monoclinic Mg5CdS6 (111) (space group C2/m), terminated by Mg2S2 over MgCdS2, from the bulk band edges by HSE06 => surface ionization energy 5.80 eV
cubic CaPdZn4 (space group F-43m) by r²SCAN => Ca 3d projected DOS at the Fermi level (states/eV per Ca atom) 0.035, Pd 4d projected DOS at the Fermi level (states/eV per Pd atom) 0.036, Zn 3d projected DOS at the Fermi level (states/eV per Zn atom) 0.001
tetragonal Sr2Ag2TeSF2 (space group P4mm) by r²SCAN => formation energy per atom -2.20 eV/atom
cubic NaSr4B3N6 (space group Im-3m) by rVV10 => formation energy per atom -1.22 eV/atom
monoclinic Na3Ag2AuF6 (space group C2/m), -0.8% biaxial strain in the (001) plane by PBEsol => lowest zone-centre optic mode frequency (negative when imaginary) 35.48 cm^-1, ⟨ε∞⟩ 3.555, directionally averaged long-wavelength refractive index 1.885
Co2Rh (space group C2/m) by r2SCAN + spin-orbit coupling => MCA constant 0.41 MJ/m³, magnetocrystalline anisotropy energy 0.046 meV per magnetic atom, anisotropy field 0.65 T, κ (magnetic hardness) 0.46, upper limit of the energy product 470 kJ/m³, spin part of the magnetisation 1.56 T
delafossite YbAgO2 by r²SCAN => square root of the per-axis mean-square displacement (MSD) of Ag at 298 K 0.132 angstrom, square root of the per-axis mean-square displacement (MSD) of Yb at 298 K 0.074 angstrom, square root of the per-axis mean-square displacement (MSD) of O at 298 K 0.081 angstrom
trigonal C2H5CuINS (space group P31c) by r2SCAN+rVV10 => calculated energy band gap 1.67 eV
monoclinic iron(II) ultraphosphate (FeP4O11) (space group P21/c) by HSE06 => calculated energy band gap 3.95 eV
trigonal LaAg8Sn3 (space group P3m1) by r²SCAN => reflectance at 450 nm 69 %, reflectance at 550 nm 70 %, reflectance at 633 nm 74 %, reflectance at 650 nm 74 %
rhombohedral ordered Sr1.75Ca0.25N (space group R3m) by HSE06 => formation energy per atom -0.54 eV/atom
tetragonal LaRuIn5 (space group P4/mmm) by r²SCAN => worst-axis resistivity scaling figure of merit ρ0 × λ 24.5 ×10⁻¹⁶ Ω m²